Nb6CN5 (space group P-3m1) by GGA-PBEsol => lowest q = 0 optical phonon frequency ν_opt (minus sign if imaginary) 89.85 cm^-1
LiBaAs (space group P-6m2) by r2SCAN+rVV10 => hole effective mass in the ab plane 1.5 m_0, effective mass of holes in the c direction 0.11 m_0
MgPd6As2 (space group C2/m) by r²SCAN => Fermi-level density of states 0.34 per eV per atom
ZnInAlO4 (space group Cmcm) by r²SCAN => static dielectric constant 12
YNi4Cd (space group F-43m) by r²SCAN => electron occupation of the 4d subshell per yttrium atom 2.7, centre of gravity of the occupied Y 4d states with respect to the Fermi energy -2.60 eV, electron occupation of the 3d subshell per nickel atom 8.9, centre of gravity of the occupied Ni 3d states with respect to the Fermi energy -1.71 eV, electron occupation of the 4d subshell per cadmium atom 9.9, centre of gravity of the occupied Cd 4d states with respect to the Fermi energy -9.12 eV
GeInSbSe (space group P3m1), fixed GeGaSbSe cell by TPSSh => computed band gap 0.5 eV
C3H20N4Se10 (space group Fmm2) by LDA (remark: doubtful) => harmonic average of the effective mass of holes over crystal directions 3.849 m_0
InxAl1−xP (x = 0.631) (space group F-43m), random substitutional alloy by r2SCAN+rVV10 => heat of mixing 9.9 meV atom⁻¹, solid-solution interaction parameter W 0.085 eV per shared site, ρ_calc 4.01 g cm⁻³, volume in excess of the Vegard's law prediction -0.4 %
W2Pt3 (space group I4/mmm) by GGA-PBEsol => lowest q = 0 optical phonon frequency ν_opt (minus sign if imaginary) 64.06 cm^-1
Sc2(TeO3)3 (space group P21/c) by HSE => computed band gap 4.7 eV
FeAm2SbO7 (space group Imma) by r2SCAN+U => electron effective mass for density of states calculations 3.4 m_0, effective conduction band density of states (300 K) 1.6e+20 per cm³, energy of the next same-spin conduction band above the lowest conduction band 0.13 eV, spin splitting between the conduction band edges 0.58 eV, effective mass of a hole (m*h) 3.3 m_0, m*_DOS,h 3.3 m_0
K2PbSnBi2 (space group P3m1) by r²SCAN => lowest q = 0 optical phonon frequency ν_opt (minus sign if imaginary) 26.36 cm^-1
ZrTi2Se6 (space group C2/m) by r2SCAN+rVV10 => imaginary part of the interband dielectric function at 3 eV 5.0, imaginary part of the interband dielectric function at 5 eV 8.0
FeCoRhIr (space group Pmmm) by r²SCAN => ρλ figure of merit along the worst transport axis 16.0 ×10⁻¹⁶ Ω m²
interface of AlAs with GaAs, pseudomorphic on AlAs(110) by HSE06 with spin–orbit coupling => conduction band offset Ec(GaAs) − Ec(AlAs) -0.126 eV, valence band offset Ev(AlAs) − Ev(GaAs) -0.600 eV, computed Eg(AlAs) 1.99 eV, computed Eg(GaAs) 1.27 eV [expt.: the interface of AlAs with GaAs: valence band offset = 0.535 eV (GaAs's edge is the higher, (001) face); the interface of GaAs with AlAs: conduction band offset = 0.29 eV (AlAs's edge is the higher, 300 K)]
KBiHg2F8 (space group Pmmm) by r²SCAN => electron effective mass for density of states calculations 1.2 m_0, effective conduction band density of states (300 K) 3.4e+19 per cm³, energy of the next conduction band above the lowest one 1.23 eV, effective mass of a hole (m*h) 3.6 m_0, m*_DOS,h 6.1 m_0, effective valence band density of states (300 K) 3.7e+20 per cm³